r²SCAN with HSE06 band edges predicts that the Pr(Li) defect in half-Heusler AlLiGe (in the growth that favours it most) (remark: further charges may be stable) has a formation energy with Fermi level in mid gap of 3.02 eV.

PBEsol gives Ti6TaAl5 intermetallic (P2/m) a density of states within about 0.4 eV of the Fermi level of 0.835 states/eV per atom.

r²SCAN shifted to the HSE06 gap predicts that BaTiNb2O8 (C2/m) has a refractive index at long wavelengths of 1.94, an electronic permittivity of 3.77, a refractive index at 589 nm of 1.99, a birefringence at long wavelengths of 0.041, a birefringence at 589 nm of 0.039 and a Abbe number of 28.

r²SCAN gives a random alloy of Hf0.625Zr0.375O2 (P2_1/c) a mixing energy of 0.5 meV/atom, an interaction parameter of 0.006 eV per shared site, a density of 8.46 g/cm³ and a volume above Vegard's law of 0.0 %.